Q: What does r²SCAN give for tetragonal Y₄MgAg₅ (P4/mmm, No. 123)?
A: The resistivity times mean free path along worst axis is 17.9 ×10⁻¹⁶ Ω m².

Task: estimate the r²SCAN result for ScNiAl2 (Cmcm).
Answer: rms displacement along one axis at 298 K (Sc) 0.078 Å, rms displacement along one axis at 298 K (Ni) 0.072 Å and rms displacement along one axis at 298 K (Al) 0.076 Å

Q: What does rVV10 give for CH4N2O (Pnma)?
A: The volume is 8.1 Å³/atom.

Task: estimate the r²SCAN result for orthorhombic Mg₃PdSn (Pmma, No. 51).
Answer: elastic constant (C44) 16.7 GPa, elastic constant (C55) 20.0 GPa and elastic constant (C66) 18.6 GPa

Q: What does optB88-vdW+U give for TiCrSn2O8 (Immm)?
A: The largest spin moment on one atom is 2.095 μB.

Task: estimate the r²SCAN result for monoclinic RbCaPO₄ (P2₁/m, No. 11).
Answer: energy above hull 0.0 meV/atom, cohesive energy 5.36 eV/atom and density 3.28 g/cm³

Q: What does r2SCAN+U give for cubic Rb₂NiSnF₆ (Fm-3m, No. 225)?
A: The calculated band gap is 3.49 eV.

Task: estimate the r2SCAN+U result for orthorhombic Mg₂MnO₂(BO₃) (Pbam, No. 55).
Answer: hole mass (along c) 3.7 m_e, hole mass (along b) 4.0 m_e and hole mass (along a) 26 m_e

Task: estimate the r²SCAN result for tetragonal CrPd₁₅Sn₄ (P4/mmm, No. 123).
Answer: electrons per atom (filled shells, Sn 5p) 2.4 and band centre from the Fermi level (filled shells, Sn 5p) -4.34 eV

Task: estimate the r2SCAN+rVV10 result for rhombohedral Zr₃O(11-23)/cubic TaN(100).
Answer: work of separation 3.73 J/m², shortest distance across 2.16 Å and contact potential 0.824 eV

Task: estimate the r²SCAN result for La6Mg23C (Fm-3m).
Answer: phonon-limited resistivity at 300 K 170.0 μΩ cm

Q: What does r²SCAN give for rhombohedral MgCdHg₂S₄ (R3m, No. 160)?
A: The volume is 25.1 Å³/atom.

Task: estimate the r2SCAN + SOC result for free holes in rhombohedral Sc₃InS₆ (R3, No. 146).
Answer: highest power factor over relaxation time (with a coefficient of at least 100 microvolt per K, 300 K) 8.6 ×10¹⁰ W/(m K² s)

Q: What does r²SCAN give for tetragonal MgZr₂Ge₂ (P4/mbm, No. 127)?
A: The absorption of a small sphere in water (400 to 700 nm) is 12 μm²/μm³ and the absorption of a small sphere in water (700 to 1350 nm) is 4.7 μm²/μm³.

Task: estimate the r2SCAN+rVV10 with HSE06 band edges result for P63/mmc LaSeF(0001) on P-3m1 SrZn2As2(0001).
Answer: valence offset (film less substrate) -0.41 eV and conduction offset (film less substrate) 0.95 eV

Task: estimate the r²SCAN result for Li2Y2SiS6 (Cc) (remark: doubtful).
Answer: hole mass (harmonic mean over directions) 1.334 m_e